DFT results

Within DFT-r2SCAN, In3Ga2N5 (space group I-4m2, No. 119) is found to have a unit cell volume of 276.9 Å³, a number of formula units Z of 2 and a volume per atom of 13.85 Å³.
Ga3AlN2SbP (space group Cm, No. 8) was studied in DFT-PBEsol, where its unit cell volume equals 267.2 Å³ and its number of formula units Z equals 2.
hexagonal LaCl3 (space group P63/m) was studied in DFT-PBE, where its conventional cell volume (8 atoms) equals 219.4 Å³.
K2CaSnO4 (space group P2/m, No. 10) was studied in optB88-vdW, where its unit-cell volume (8 atoms) equals 121.0 Å³ and its volume per atom equals 15.13 Å³.